Calculated properties

Calculations on hexagonal tin iridium sulfide (SnIrS4) [P63/mmc] with r2SCAN+rVV10 yield a magnetic moment of 0.00 μB per atom.

With DFT-r2SCAN, we obtain for cubic europium palladium selenide (EuPd3Se4) [Pm-3n] a magnetic moment of 0.82 μB per atom.

Calculations on tetragonal Zr25O30SeS19 [I4] with DFT-HSE06 yield a magnetic moment of 0.00 μB per atom.

Calculations on monoclinic lutetium magnesium titanium hydride (LuMgTiH7) [C2/m] with r2SCAN+rVV10 (remark: the magnetic order is undecided) yield a magnetic moment of 0.03 μB per atom.

With LDA (VWN), we obtain for hexagonal iron monoarsenide [P63/mmc] (remark: not the ground state) a magnetic moment of 0.37 μB per atom.

With DFT-r2SCAN, we obtain for BaSc2Cu9 [R-3m] a magnetic moment of 0.00 μB per atom.

Calculations on C15 LuRh2 with PBE0 yield a magnetic moment of 0.00 μB per atom.

Calculations on tetragonal Cu2AsO4 [I41/amd] with r2SCAN+U yield a magnetic moment of 0.14 μB per atom.

With DFT-r2SCAN, we obtain for orthorhombic hafnium niobium boride (Hf3Nb2B6) [Cmmm] a magnetic moment of 0.00 μB per atom.

Calculations on tetragonal silver magnesium tin telluride (Ag2MgSnTe4) [I-42m] with r2SCAN+rVV10 yield a magnetic moment of 0.00 μB per atom.

With DFT-r2SCAN, we obtain for tetragonal Fe-Co-Ga compound Fe4CoGa [P4/mmm] a magnetic moment of 2.04 μB per atom.

With DFT-r2SCAN, we obtain for orthorhombic Sc-Zn-Ga compound Sc2Zn3Ga [Fmmm] a magnetic moment of 0.09 μB per atom.